| Crystal | Symmetry | System | Method | γel [mJ/(mol K²)] |
|---|---|---|---|---|
| NbNi4P2 | P42/mnm | (001) surface, 3.5 Å film | PBEsol+DMFT | 24.738 |
| orthorhombic VHf2Si2Ge | Cmmm, #65 | - | PBEsol+DMFT | 11.676 |
| monoclinic Mn2TiCrTa2 | C2/m, #12 | - | PBEsol+DMFT | 33.528 |
| rhombohedral Mo2HfSi2C5 | R3m, #160 | - | PBEsol+DMFT | 6.83 |